Q: What does optB88-vdW give for W2Mo2Se3Te5 in P3m1?
A: The mh* (harmonic average over directions) is 1.686 mₑ.

Task: estimate the r2SCAN+rVV10 result for BaSrMnTe3 in Cmcm, orthorhombic.
Answer: hull distance 28 meV per atom, cohesion energy 4.08 eV per atom, density ρ 5.16 g/cm^3 and SOC-corrected formation energy -1.548 eV per atom

Q: What does DFT-r2SCAN give for YHfPd2 in P4/mmm?
A: The real relative permittivity (n² − k²) at 633 nm is -5.0 and the imaginary part of the dielectric constant at a wavelength of 633 nm is 9.7.

Task: estimate the DFT-r2SCAN result for Y4O4S3 in Amm2, orthorhombic.
Answer: electronic contribution to the dielectric constant 5.47, ε_ion 11.2, refractive index 2.34, birefringence 0.550, below-bandgap Fresnel reflectance 0.161 and electronic polarizability volume 26.6 Å³ per formula unit

Task: estimate the r2SCAN+rVV10 result for Ca4HfSi4O14·5H2O in P1.
Answer: mean atomic volume 10.3 Å^3/atom

Task: estimate the MACE-MPA-0 (machine-learned potential) result for Pb2HfO4 in P4_2/mbc, tetragonal.
Answer: lowest zone-center optical phonon frequency (negative if imaginary) 33.55 cm-1

Task: estimate the DFT-r2SCAN result for a neutral Mn vacancy (14-fold site) in Mn4C in Pm-3m (40-atom cell, C-rich) (remark: doubtful: a reported test of magnetic order or of stability may not show what is said of it).
Answer: defect formation energy 1.88 eV

Q: What does r2SCAN+rVV10 give for amorphous Ge44Se35Te21 (remark: a learned potential made the glass)?
A: The density ρ is 4.976 g/cm^3, the E-modulus is 24.938 GPa, the mean coordination number ⟨r⟩ is 2.850, the bond length averaged over all bonds is 2.558 Å and the formation energy is -0.075 eV per atom.